Simulation summary

## wurtzite AlAs, oxygen substituting for arsenic
r2SCAN with HSE06 band edges results
0–0 transition energy for hole capture starting from charge state 0: 1.31 eV
d_FC (hole capture, initial charge state 0): 0.48 eV
mean phonon energy E_ph for capture of a hole by the 0 charge state: 31 meV
HR factor S, lower limit (h⁺ capture, charge state 0): 15.3
ΔE_b (classical, nonradiative hole capture, q = 0): 0.36 eV
free-to-bound emission peak (radiative hole capture, initial q = 0): 0.83 eV

## Ba₃In₂P₄ (#15), carbon substituting for phosphorus, 8f lattice site located at 0.16, 0.09, 0.57
r2SCAN+rVV10 with HSE06 band edges results
zero-phonon line (ZPL) for electron capture at q = 0: 1.28 eV
structural relaxation energy after a defect of charge 0 captures an electron: 0.33 eV
mean phonon energy of the q → q − 1 electron-capture transition with q = 0: 22 meV
lower limit on the Huang–Rhys factor for electron capture by a center of charge 0: 15.0
classical barrier height E_b for radiationless electron capture at defect charge 0: 0.66 eV
E_em (radiative e⁻ capture, initial charge 0): 0.94 eV

## AlV₃O₉ (#15), antisite aluminum on the vanadium sublattice, site multiplicity 4, Wyckoff letter e, coordinates 0 0.49 0.25
r2SCAN with HSE06 band edges results
remark: further charges may be stable
zero-phonon line (ZPL) for electron capture at q = +1: 2.50 eV
structural relaxation energy after a defect of charge +1 captures an electron: 1.20 eV
mean phonon energy of the q → q − 1 electron-capture transition with q = +1: 82 meV
lower limit on the Huang–Rhys factor for electron capture by a center of charge +1: 14.6
classical barrier height E_b for radiationless electron capture at defect charge +1: 0.35 eV
E_em (radiative e⁻ capture, initial charge +1): 1.30 eV

## BiAl₂S₄ (#126), hydrogen interstitial
r2SCAN with HSE06 band edges results
0–0 transition energy for hole capture starting from charge state -1: 2.10 eV
d_FC (hole capture, initial charge state -1): 1.67 eV

## CdP₂ (#98), carbon substituting for phosphorus
r2SCAN with HSE06 band edges results
remark: further charges may be stable
zero-phonon line (ZPL) for electron capture at q = 0: 0.96 eV
structural relaxation energy after a defect of charge 0 captures an electron: 0.89 eV
mean phonon energy of the q → q − 1 electron-capture transition with q = 0: 26 meV
lower limit on the Huang–Rhys factor for electron capture by a center of charge 0: 33.9
classical barrier height E_b for radiationless electron capture at defect charge 0: 0.00 eV

## Sr₂TiO(PO₄)₂ (#9), lithium substituting for strontium, 4a site at (0, 0.38, 0.5)
r2SCAN with HSE06 band edges results
remark: further charges may be stable
zero-phonon line (ZPL) for electron capture at q = 0: 3.16 eV
structural relaxation energy after a defect of charge 0 captures an electron: 1.38 eV
mean phonon energy of the q → q − 1 electron-capture transition with q = 0: 77 meV
lower limit on the Huang–Rhys factor for electron capture by a center of charge 0: 17.9
classical barrier height E_b for radiationless electron capture at defect charge 0: 0.57 eV
E_em (radiative e⁻ capture, initial charge 0): 1.78 eV

## ZnAl₂O₄ spinel, zinc self-interstitial
HSE06 results
remark: further charges may be stable
0–0 transition energy for hole capture starting from charge state +1: 5.34 eV
d_FC (hole capture, initial charge state +1): 1.28 eV
mean phonon energy E_ph for capture of a hole by the +1 charge state: 77 meV
HR factor S, lower limit (h⁺ capture, charge state +1): 16.6
ΔE_b (classical, nonradiative hole capture, q = +1): 3.23 eV
free-to-bound emission peak (radiative hole capture, initial q = +1): 4.07 eV

## Pb2ZrTiO6 (R3m), La on Pb's site, site 3a at 0 0 0.5
HSE06 results
remark: further charges may be stable
0–0 transition energy for hole capture starting from charge state 0: 3.32 eV
d_FC (hole capture, initial charge state 0): 0.70 eV
mean phonon energy E_ph for capture of a hole by the 0 charge state: 81 meV
ΔE_b (classical, nonradiative hole capture, q = 0): 2.44 eV
free-to-bound emission peak (radiative hole capture, initial q = 0): 2.62 eV
PL FWHM (300 K, hole capture, initial charge 0): 0.59 eV